Calculated properties

compound  space group  system  method  mean isomer shift against CaSnO3 or SnO2 [mm/s]
Sn4CuPt3Ba2  P-4m2, no. 115  119Sn Mössbauer parameters  DFT-r2SCAN  1.84